First-principles data

Compound	Symmetry	Method	Result
Na8P8O24·6H2O	No. 2	DFT (r2SCAN)	elastic constant (C24) 0.6 GPa; elastic constant (C25) -0.3 GPa; elastic constant (C26) -7.3 GPa; elastic constant (C34) -1.3 GPa; elastic constant (C35) -3.3 GPa; elastic constant (C36) 1.5 GPa
Ni2Cu2Zn	No. 12	DFT (r2SCAN)	elastic constant (C46) -1.6 GPa
La2(HPO3)3·2H2O	No. 2	DFT (r2SCAN)	elastic constant (C24) -3.1 GPa; elastic constant (C25) 2.9 GPa; elastic constant (C26) -7.1 GPa; elastic constant (C34) 3.3 GPa; elastic constant (C35) -6.0 GPa; elastic constant (C36) 0.0 GPa
SrPtAl2	No. 63	DFT (r2SCAN)	elastic constant (C44) 31.4 GPa; elastic constant (C55) 67.3 GPa; elastic constant (C66) 26.2 GPa